CsPO2S [P-1, no. 2]; r2SCAN+rVV10; electron m* at 19° relative to the a–b plane normal: 0.42 m0; electron effective mass m* along a direction tilted 19° from the reciprocal axis b*: 0.46 m0; effective mass mn* for electrons 7° away from the a axis: 0.69 m0
MnAl2I2Br6 [C2/m, no. 12]; r2SCAN+U+rVV10; CB effective mass me* at 3° from the a* direction: 19 m0
EuBe3O4 [P-62c, no. 190]; DFT-r2SCAN; ab-plane effective electron mass: 0.55 m0; electron effective mass along [001]: 0.80 m0
Sr3ErRhO6 [R-3c, no. 167]; DFT-r2SCAN; ab-plane effective electron mass: 6.6 m0; electron effective mass along [001]: 4.3 m0
Lu5GaS9 [P-1, no. 2]; DFT-r2SCAN; effective mass mn* for electrons 16° away from the a axis: 0.37 m0; electron effective mass at 3° from the b axis: 0.61 m0; electron m* at 7° relative to the a–b plane normal: 1.4 m0
NaPbErCl6 [P-31c]; r2SCAN+rVV10; ab-plane effective electron mass: 1.7 m0; electron effective mass along [001]: 0.92 m0
CuMgScTe3 [P21/m, no. 11]; r2SCAN+rVV10; conduction-band effective mass along a: 0.32 m0; b-axis electron effective mass: 0.35 m0; me* (⊥ ab): 18 m0
Tl3CrS3 [P21/m, no. 11]; r2SCAN+rVV10; electron m* at 14° relative to the a–b plane normal: 0.23 m0; b-axis electron effective mass: 0.27 m0; effective mass mn* for electrons 14° away from the a axis: 0.58 m0
NaNd(SeO4)2 [I-4m2, no. 119]; DFT-r2SCAN; ab-plane effective electron mass: 0.56 m0; electron effective mass along [001]: 0.58 m0
Rb2Cu(CO3)2 [C2/m]; DFT-r2SCAN; b-axis electron effective mass: 0.94 m0
cobalt trifluoride [C2/c, no. 15]; r2SCAN+U; b-axis electron effective mass: 12 m0; effective mass mn* for electrons 22° away from the a axis: 21 m0; electron m* at 22° relative to the a–b plane normal: 30 m0
K3P11 [Pbcn]; r2SCAN+rVV10; conduction-band effective mass along a: 1.1 m0; b-axis electron effective mass: 1.3 m0; electron effective mass along [001]: 1.5 m0
BaCaAsI [R3m]; r2SCAN+rVV10; ab-plane effective electron mass: 0.46 m0; electron effective mass along [001]: 0.47 m0
ordered BaAs0.5P0.5 [Cm, no. 8]; r2SCAN+rVV10; b-axis electron effective mass: 0.47 m0; electron mass 17° off the [10−1] direction: 0.55 m0; electron mass 26° off the [101] direction: 1.9 m0
nitronium hexafluoroantimonate [Cmmm, no. 65]; r2SCAN+rVV10; b-axis electron effective mass: 5.1 m0; conduction-band effective mass along a: 8.2 m0
cesium hypophosphite [Pnma, no. 62]; DFT-r2SCAN; conduction-band effective mass along a: 0.71 m0; b-axis electron effective mass: 2.1 m0; electron effective mass along [001]: 3.3 m0
Bi4Ru2O11 [P-1, no. 2]; DFT-r2SCAN; electron mass 11° off the [1−10] direction: 0.39 m0; electron mass 19° off the [110] direction: 0.44 m0
CuP4N7 [Pmn21, no. 31]; DFT-r2SCAN; electron effective mass along [001]: 1.0 m0; conduction-band effective mass along a: 1.1 m0; b-axis electron effective mass: 5.8 m0
NaLuCr2O8 [I-4m2, no. 119]; DFT-r2SCAN; ab-plane effective electron mass: 1.3 m0; electron effective mass along [001]: 1.2 m0
C15H15NO [P21, no. 4]; r2SCAN+rVV10; CB effective mass me* at 8° from the a* direction: 3.5 m0; b-axis electron effective mass: 4.7 m0; effective mass mn* for electrons 8° away from the c axis: 5.8 m0
C10H14GeN6O4 [C2/c, no. 15]; r2SCAN+rVV10; electron m* at 11° relative to the a–b plane normal: 1.8 m0; effective mass mn* for electrons 11° away from the a axis: 3.7 m0; b-axis electron effective mass: 32 m0
K2ScNpTe4 [P2/m, no. 10]; r2SCAN+rVV10; b-axis electron effective mass: 0.34 m0; electron mass 10° off the [101] direction: 0.89 m0; electron mass 4° off the [10−1] direction: 2.0 m0
K4CaF6 [R-3c, no. 167]; DFT-r2SCAN; ab-plane effective electron mass: 0.59 m0; electron effective mass along [001]: 0.61 m0
BaYSe2F [P4/mmm, no. 123]; r2SCAN+rVV10; ab-plane effective electron mass: 0.26 m0; electron effective mass along [001]: 1.7 m0